Simulation summary

| compound | theory | remark | result |
|---|---|---|---|
| glassy Si0.61Y0.39O1.313N0.328 | r2SCAN+rVV10 | a learned potential made the glass; this method failed its lab check; its conductivities tend to be low | Allen-Feldman thermal conductivity (600 K) 0.922 W/(m K) |
| amorphous Ta59Hf18Zr18Si5 oxide | r2SCAN+rVV10 | a learned potential made the glass; this method failed its lab check; its conductivities tend to be low | Allen-Feldman thermal conductivity (600 K) 0.870 W/(m K) |
| glassy Si0.84Zr0.16O1.24N0.507 | r2SCAN+rVV10 | a learned potential made the glass; this method failed its lab check; its conductivities tend to be low | Allen-Feldman thermal conductivity (600 K) 1.10 W/(m K) |
| glassy B80N20 (at.%, mass density 2.949 g cm⁻³) | r2SCAN+rVV10 | a learned potential made the glass; the glass is under strong stress; this method failed its lab check; its conductivities tend to be low | Allen-Feldman thermal conductivity (600 K) 2.91 W/(m K) |
| glassy (SnO2)0.684(SiO2)0.263(In2O3)0.053 | r2SCAN+rVV10 | a learned potential made the glass; this method failed its lab check; its conductivities tend to be low | Allen-Feldman thermal conductivity (100 K) 0.387 W/(m K); Allen-Feldman thermal conductivity (150 K) 0.511 W/(m K); Allen-Feldman thermal conductivity (200 K) 0.594 W/(m K); Allen-Feldman thermal conductivity (250 K) 0.651 W/(m K); Allen-Feldman thermal conductivity (400 K) 0.743 W/(m K); Allen-Feldman thermal conductivity (500 K) 0.772 W/(m K) |
| glassy (ZnO)0.438(GeO2)0.312(SiO2)0.208(In2O3)0.042 | r2SCAN+rVV10 | a learned potential made the glass; this method failed its lab check; its conductivities tend to be low | Allen-Feldman thermal conductivity (600 K) 0.733 W/(m K) |
| glassy (Ta2O5)0.613(HfO2)0.319(Nb2O5)0.067 | r2SCAN+rVV10 | a learned potential made the glass; this method failed its lab check; its conductivities tend to be low | Allen-Feldman thermal conductivity (600 K) 0.814 W/(m K) |
| amorphous Ge27Se45Te28 | r2SCAN+rVV10 | a learned potential made the glass; this method failed its lab check; its conductivities tend to be low | Allen-Feldman thermal conductivity (600 K) 0.130 W/(m K) |
| amorphous Si68H32 at 1.885 g/cm³ | r2SCAN+rVV10 | a learned potential made the glass; the alloy has partly unmixed; this method failed its lab check; its conductivities tend to be low | Allen-Feldman thermal conductivity (600 K) 0.514 W/(m K) |
| amorphous Ge28Te72 | r2SCAN+rVV10 | a learned potential made the glass; this method failed its lab check; its conductivities tend to be low | Allen-Feldman thermal conductivity (600 K) 0.134 W/(m K) |
| an amorphous solid of 4.7% H, 51.9% N, 43.4% Si by atoms, at 2.8 g/cm³ | r2SCAN+rVV10 | a learned potential made the glass; this method failed its lab check; its conductivities tend to be low | Allen-Feldman thermal conductivity (600 K) 1.62 W/(m K) |
| glassy (HfO2)0.718(La2O3)0.282 | r2SCAN+rVV10 | a learned potential made the glass; this method failed its lab check; its conductivities tend to be low | Allen-Feldman thermal conductivity (100 K) 0.423 W/(m K); Allen-Feldman thermal conductivity (150 K) 0.560 W/(m K); Allen-Feldman thermal conductivity (200 K) 0.658 W/(m K); Allen-Feldman thermal conductivity (250 K) 0.725 W/(m K); Allen-Feldman thermal conductivity (400 K) 0.828 W/(m K); Allen-Feldman thermal conductivity (500 K) 0.858 W/(m K) |
| glassy (HfO2)0.54(SiO2)0.27(ZrO2)0.19 | r2SCAN+rVV10 | a learned potential made the glass; this method failed its lab check; its conductivities tend to be low | Allen-Feldman thermal conductivity (600 K) 0.848 W/(m K) |
| glassy Ge5Sb34Se56S5 | r2SCAN+rVV10 | a learned potential made the glass; this method failed its lab check; its conductivities tend to be low | Allen-Feldman thermal conductivity (600 K) 0.169 W/(m K) |
| glassy Si73C14H13 (at.%, mass density 2.281 g cm⁻³) | r2SCAN+rVV10 | a learned potential made the glass; this method failed its lab check; its conductivities tend to be low | Allen-Feldman thermal conductivity (600 K) 0.734 W/(m K) |
| glassy Si54N46 (at.%, mass density 2.725 g cm⁻³) | r2SCAN+rVV10 | a learned potential made the glass; this method failed its lab check; its conductivities tend to be low | Allen-Feldman thermal conductivity (600 K) 1.30 W/(m K) |